nickel fluosilicate (space group P-31c, no. 163) was studied in r²SCAN+U, where its maximum integrated spin magnetization within an atomic sphere equals 1.78 μ_B. Within LDA, TaIr5Al4 (space group P4/mmm, no. 123) is found to have a N(E) within ~0.2 eV of EF of 0.194 states/eV per atom. KBiP2S6 (space group P21, no. 4) was studied in r2SCAN, where its elastic modulus c44 equals 14.6 GPa, its elastic modulus c55 equals 10.7 GPa, its elastic modulus c66 equals 10.0 GPa, its elastic modulus c15 equals 0.4 GPa, its elastic modulus c25 equals 0.3 GPa and its elastic modulus c35 equals 4.7 GPa. LuAuO2 (space group P63/mmc, no. 194) was studied in PBE0+SOC, where its calculated E_gap equals 3.9 eV. ordered Mg2Cd0.5Hg0.5CuSe4 (space group Pm, no. 6) was studied in r2SCAN, where its mean bond length between the Cu site and its 4 nearest neighbours equals 2.454 Å. Within r2SCAN, Co5Ga (space group Cmmm, no. 65) is found to have a smallest cobalt–cobalt separation d_min of 2.41 Å and a closest Co–Ga contact distance of 2.47 Å. Within r²SCAN+rVV10, Pd(001) on ZnO(11−20) (wurtzite structure) (remark: this method failed a lab check: a work of adhesion's change between two substrates) is found to have an ideal work of separation (W_sep) of 1.56 J m-2, an effective work of adhesion min(W_sep, 2γ_metal) of 1.56 J m-2 and a wetting angle of 105 deg. Within r²SCAN+rVV10, NiAs2S4 (space group P-1, no. 2) is found to have an average volume per atom of 22 Å³ per atom. Within HSE06, Cs2Cr(SO4)2·6H2O (space group P21/c) is found to have a size of the largest magnetic moment inside any chromium atomic sphere of 3.20 μ_B. Sr2Pd3AgBi4 (space group P-4m2, no. 115) was studied in r²SCAN+rVV10, where its heat of formation equals -0.6 eV/atom. Fe3Pa(BO3)4 (space group P1) was studied in HSE06, where its calculated minimum direct band gap equals 1.47 eV and its calculated electronic band gap Eg with SOC included equals 1.20 eV. Within r2SCAN, Y2MnScS6 (space group P21/c, no. 14) (at T = 300 K) is found to have a 100 × F_cubic/F_harmonic at classical thermal displacements of 18, a four-phonon share of heat-carrying phonon scattering in per cent of 13 and a coherence contribution to lattice thermal conductivity in percent of 16.